Computed values

formula & symmetry & case & theory & remark & result \\
\hline
C16H14Cl2N2 & P-1 & - & r²SCAN+rVV10 & - & effective electron mass at 18° to the [110] direction 2.2 m₀; m$_e$* at 23° from c 3.3 m₀; effective mass of electrons at an angle of 26° to the normal of the (100) plane 7.8 m₀ \\
LuGe$_2$NbO$_8$ & No. 82 & - & PET-MAD-S 1.6+D3(BJ) (machine-learned potential) & - & V/N 10.3 Å3/atom \\
P42/mnm IrO2(100) on Cc Ga2Se3(010), fit 2 & - & - & r²SCAN+rVV10 & - & shortest interfacial contact distance 1.84 Å; interface dipole potential 1.06 eV \\
Ba$_2$NF & No. 166 & (0001) surface plane, terminated by half a layer of F over Ba, from the bulk band edges & HSE06 hybrid DFT & - & surface ionisation energy 3.29 eV \\
Sr$_2$CaCu & No. 63 & - & r2SCAN meta-GGA & - & Ca–Cu nearest-neighbor distance 2.96 Å; Sr–Cu nearest-neighbor distance 3.24 Å \\
SnTa$_3$Se$_6$ & No. 193 & - & r2SCAN meta-GGA & - & L* 65; redness (a*) 4; CIE 1976 b* coordinate -3; CIELAB chroma C* 5 \\
TeSe$_5$ & No. 5 & O-for-Se substitution (O$_{\mathrm{Se}}$), 4c site at fractional coordinates (0.11, 0.62, 0.82), growth optimized for forming this defect & r²SCAN+rVV10 with HSE06 band edges & - & defect formation energy at mid-gap 1.30 eV \\
Mg2HgTe3 & Cc & Hg on Mg's site, site 4a at 0 0.08 0, in the growth that favours it most & r²SCAN+rVV10 with HSE06 band edges & further charges may be stable & defect formation energy at mid-gap -0.01 eV \\
ε-Cu$_3$Sn & No. 59 & ε$_{biax}$ = -3.6% in the (010) plane & MACE-MPA-0 (machine-learned potential) & - & lowest zone-centre optic mode frequency (negative when imaginary) 94.32 1/cm \\
Sr$_3$InP$_3$ & No. 62 & - & r²SCAN+rVV10 & - & hole effective mass along the b axis 0.29 m₀; hole effective mass along c 1.3 m₀; effective hole mass parallel to a 1.8 m₀ \\
Ba2LaFe3O9 & P4/mmm & double counting: following, kelvin: 600 & PBEsol+DMFT at 600 K & - & magnetic-ion character at the poorer band edge in DMFT, set to 0 if gapless or if a wide band determines the gap 0.00 % \\
ZnBeO2 & Pna21 & (010) surface, slab: large & the study of adsorption in HSE06+D4 (starting from r²SCAN's structures) & - & energy change on hydrogen adsorption using the HSE06 hybrid functional with Grimme's D4 dispersion 1.08 eV \\
Ba$_3$AgGa$_4$ & No. 59 & - & r2SCAN meta-GGA & - & interband ε$_2$ averaged over 800–2500 nm 25 \\
Sc3Hf2Sb3 & P63/mcm & - & r2SCAN meta-GGA & - & average Sc Bader charge 1.32 e; average Hf Bader charge 0.91 e; average Sb Bader charge -1.93 e \\
Cu$_{0.746}$Au$_{0.254}$ & No. 225 & random solid solution & r2SCAN meta-GGA & - & alloy mixing energy E$_{mix}$ -2.5 meV/atom; solid-solution interaction parameter W -0.013 eV per shared site; theoretical density 12.32 g/cc; excess volume relative to Vegard's law 2.4 % \\
bixbyite In2O3 & Ia-3 & C on O's site next to Sn on In's site & HSE06 hybrid DFT & at or just beyond a band edge in HSE06 & (0/-) thermodynamic transition level above the valence band edge 2.67 eV; (0/-) thermodynamic transition level below the conduction band edge -0.07 eV \\